Compound; Space group; Theory; Remark; Result
KLi2As; P6_3/mmc, no. 194; r²SCAN; -; total magnetic moment per formula unit 0.00 μB
Mn2Ge; Fmmm; r²SCAN; other calculations of this phase find no net moment; total spin moment 6.94 μB/formula unit
FeNi3B4; Cm; GGA-PBE; -; magnetic moment 0.45 μB per formula unit
Tm2CuO4; Cmce, no. 64; r²SCAN; 4f moments left out; total magnetic moment 0.00 μB per formula unit
La5Al2Ge2; Cmce, no. 64; r²SCAN; -; total magnetic moment 0.00 μB/formula unit
RbCoH3; P6_3/mmc, no. 194; r²SCAN; -; total magnetic moment 0.00 μB/formula unit
YFe4Al8; I4/mmm; r²SCAN; -; total spin moment 7.06 μB per formula unit
lithium niobite (LiNbO2); -; r²SCANh; -; net magnetic moment 0.00 μB per formula unit
AlV14N15; R3m; r²SCAN; -; total magnetization 0.00 μB per formula unit
AuPO4; C2/c, no. 15; r²SCAN; -; magnetic moment per formula unit 0.00 μB
Hf6FeGa2; P-62m, no. 189; r²SCAN; -; total magnetization 0.00 μB per formula unit
Th3P4-type U3Sb4; -; r²SCAN; -; total magnetic moment per formula unit 2.39 μB
Ba2NbF8; Cm, no. 8; r²SCAN; -; net magnetic moment per f.u. 0.00 Bohr magnetons
TaRu3; P63/mmc; GGA-PBE; -; magnetic moment 0.00 μB per formula unit
K2CuNbS4; Fddd; r²SCAN; -; net magnetic moment 0.00 μB/formula unit
CoPt4Cu7; P2/m, no. 10; HSE; another spin order may be lower; net moment per formula unit 2.87 μB
KLiZn3O4; Cm, no. 8; HSE; -; total magnetization 0.00 μB per formula unit
LaSc2FeO6; R3; GGA-PBEsol; another spin order may be lower; total magnetic moment 5.0 μB per formula unit
MgIn4P4Te; P1, no. 1; r²SCAN+rVV10; -; net moment 0.00 μB/formula unit
Ta3Nb2S2; I4/mmm, no. 139; r²SCAN; -; net magnetic moment 0.00 μB/formula unit
Li5AsO; Pnma; r²SCAN+rVV10; -; total spin moment 0.00 μB per formula unit
Mg6Eu2YNi9; P6/mmm; PBE+U; another spin order may be lower; net magnetic moment 14.2 μB/formula unit
Cu2Au3; P4_132, no. 213; r²SCAN; -; total magnetic moment 0.00 μB/formula unit
NdMnReO6; Pc, no. 7; r²SCAN+U; 4f moments left out; magnetic moment per formula unit 0.00 μB